Calculated properties

Q: What does r²SCAN give for monoclinic HfZrTiNi$_4$As$_3$P (space group Pm) (-2% biaxial strain in the (001) plane)?
A: The distance from As to its farthest first-shell neighbor is 2.772 Å and the strain perpendicular to the (001) plane is 1.567 %.

Q: What does r²SCAN give for monoclinic Sr$_2$LuRhO$_6$ (space group P2$_1$/c)?
A: The volume per atom is 13 Å³/atom.

Task: estimate the r2SCAN+rVV10 result for Bi$_2$O$_3$-TiO$_2$-TeO$_2$ glass (molar ratio 20.5:8.4:71.1) (remark: a learned potential made the glass; this method failed its lab check; its conductivities tend to be low).
Answer: κ$_{AF}$(600 K) 0.557 W/mK

Q: What does r²SCAN give for LiHfS2 (space group R3m)?
A: The density is 5.80 g cm⁻³, the energy relative to competing phases is 75 meV per atom, the cohesive energy per atom is 5.11 eV atom⁻¹ and the DOS(E$_F$) is 0.31 per eV per atom.

Q: What does r²SCAN give for tetragonal Y$_2$MnAuC (space group P4/mmm)?
A: The average Bader charge of Y is 1.76 e, the average Bader charge of Mn is 0.44 e, the average Bader charge of Au is -1.91 e and the average Bader charge of C is -2.04 e.

Task: estimate the r²SCAN result for monoclinic Sr$_3$CaNp$_2$N$_6$ (space group C2/m).
Answer: VB1–VB2 splitting in the spin channel of the VBM 0.00 eV

Task: estimate the HSE result for rhombohedral Rb$_4$PrAc$_3$O$_8$ (space group R$\bar{3}$m) (remark: 4f levels left out).
Answer: calculated E$_{gap}$ 4.3 eV

Task: estimate the r2SCAN+rVV10 result for Pnna SnWO4(010) on Pnma Tl2BeF4(100).
Answer: work of separation per unit area 0.541 J m-2, d$_{min}$ (film–substrate) 2.18 Å and interface dipole Δ -0.106 eV

Task: estimate the r²SCAN result for cubic AgCo$_4$GaSe$_8$ (space group F$\bar{4}$3m).
Answer: modulus of rigidity 41 GPa and tensile modulus 108 GPa

Q: What does r2SCAN+rVV10 with HSE06 band edges give for I-4 ZnAl2Se4(100) on Pbcn CaNb2O6(100)?
A: The valence band step from CaNb$_2$O$_6$ to ZnAl$_2$Se$_4$ is -2.00 eV and the conduction band step from CaNb$_2$O$_6$ to ZnAl$_2$Se$_4$ is -4.05 eV.

Task: estimate the r²SCAN result for tetragonal Cu$_2$AuPS$_4$ (space group I$\bar{4}$2m).
Answer: m$_h$ (∥ ab) 0.82 m0 and hole effective mass along the c axis 1.6 m0

Q: What does MACE-MPA-0 (machine-learned potential) give for monoclinic Sc$_6$Bi$_2$SbS$_3$ (space group C2/m) (-1.6% uniaxial strain along [010])?
A: The softest optical mode frequency at q = 0 (negative if unstable) is 65.48 cm-1.

Q: What does HSE give for trigonal Fe$_2$Al (space group P$\bar{3}$m1)?
A: The calculated E$_{gap}$ is 0.0 eV.

Q: What does r²SCAN give for tetragonal Na$_5$Tb$_4$Si$_4$O$_{16}$F (space group I$\bar{4}$)?
A: The ratio of bulk to shear moduli (K/G) is 2.17, the speed of sound (longitudinal) is 6.03 km s⁻¹, the transverse elastic wave velocity v$_t$ is 3.23 km s⁻¹, the mean acoustic wave velocity is 3.60 km s⁻¹, the Debye temp. is 467 K and the lower limit of lattice thermal conductivity is 1.3 W/mK.

Task: estimate the r²SCAN result for TiRhBi (space group F-43m) (at 300 K).
Answer: median mean free path (MFP) of heat-conducting phonons 84 nm, κ-weighted median phonon speed 2.1 km s⁻¹ and median lifetime of heat-carrying phonons 36 ps

Q: What does r²SCAN give for monoclinic Ba$_2$Ir$_2$Si$_2$B (space group C2/m)?
A: The formation energy per atom is -0.8 eV atom⁻¹.

Task: estimate the r²SCAN result for the (110) surface plane of cubic In$_7$GeIrO$_8$ (space group F$\bar{4}$3m) (terminated by a half-occupied layer of In$_4$O$_2$, with O beneath).
Answer: displacement of surface oxygen atoms away from the middle of the slab -0.07 Å and displacement of surface indium atoms away from the middle of the slab -0.27 Å

Task: estimate the the study of adsorption in HSE06 (starting from r2SCAN+rVV10's structures) result for the (010) surface of Ag2CdSnSe2S2 (space group Pc) (remark: at this coverage).
Answer: HSE06-calculated hydrogen adsorption energy ΔE_H 1.08 eV

Q: What does r2SCAN+rVV10 give for Ni8Si2As (space group C2/m)?
A: The magnetization M is 0.0 Bohr magnetons per atom.

Task: estimate the r²SCAN result for HfMn2Al5 (space group I4/mmm).
Answer: modulus of rigidity 93.1 GPa, tensile modulus 215 GPa, negative ratio of transverse to axial strain 0.16, density 5.79 g cm⁻³, K 104 GPa and A$_U$ 0.11

Task: estimate the HISS result for rhombohedral Y$_3$Sc$_3$Al$_2$N$_8$ (space group R3m) (+1.5% uniaxial strain along [1-100]).
Answer: calculated minimum vertical band gap 2.399 eV, strain-induced change in total energy 2.270 meV per atom and uniaxial stress (tension positive) 4.080 GPa

Q: What does r²SCAN give for rhombohedral beta-CuSCN?
A: The largest phonon frequency in the Brillouin zone is 2207 cm-1, the frequency of the uppermost LO branch as q → 0 is 2207 cm-1, the average phonon wavenumber is 425 cm-1, the equivalent Debye temperature for the first phonon frequency moment is 815 K, the largest gap in the phonon spectrum is 1386 cm-1 and the phonon zero-point energy E$_{ZP}$ is 79.0 meV per atom.

Task: estimate the r²SCAN result for orthorhombic Ti$_5$Al (space group Cmmm).
Answer: volume per atom 17 Å³/atom

Task: estimate the GGA-PBEsol result for cubic HgTe (space group F$\bar{4}$3m) (+1% biaxial strain in the (110) plane).
Answer: softest optical mode frequency at q = 0 (negative if unstable) 105.0 cm-1